Calculated properties

Compound & Symmetry & Method & Volume of the conventional unit cell [Å³] & Number of formula units Z \\
\hline
lanthanum zinc titanium oxide (La₂ZnTiO₆) & Fm3̄m & GGA-PBEsol & 478.5 & 4 \\